Calculated properties

Crystal & Space group & System & Method & Result \\
\hline
MgZn₂Se₃ & P3m1 & - & LDA & elastic Debye temperature 261.8 K \\
ZrCo₂P₂ & - & film with its surfaces parallel to the (100) planes, around 7 Å in thickness, indices relative to the ordered structure's axes, outermost Co exchanged for Mn & PBEsol & net magnetic moment 0.47 μB per atom \\
Ac₂MnIrO₈ & P-1 & - & r2SCAN+U & nearest neighbours (Ir–O) 1.85 Å; nearest neighbours (Mn–O) 1.91 Å; nearest neighbours (Ac–O) 2.46 Å \\
C₂₈H₂₆CuN₄O₁₀ & P-1 & - & r2SCAN+rVV10 & nearest neighbours (H–O) 0.97 Å; nearest neighbours (N–H) 1.01 Å; nearest neighbours (H–C) 1.08 Å; nearest neighbours (C–O) 1.22 Å; nearest neighbours (N–C) 1.33 Å; nearest neighbours (C–C) 1.38 Å \\
YRhSi₂ & Cmcm & - & r²SCAN & colour CIELAB (L*) 74; colour CIELAB (a*) 0.00; colour CIELAB (b*) 4; colour CIELAB (C*) 4 \\
SrMg30CoO32 & P4/mmm & - & r2SCAN+U & formation energy -2.95 eV per atom \\
VGe₂ & Fddd & - & r²SCAN & field gradient Vzz (V) -4.69 ×10²¹ V/m²; field gradient's asymmetry (V) 0.30; quadrupole coupling size (V) 5.90 MHz; highest NQR line (V) 1.25 MHz \\
YbMn₆Ge₆ & Amm2 & - & r²SCAN & density 7.70 g/cm³ \\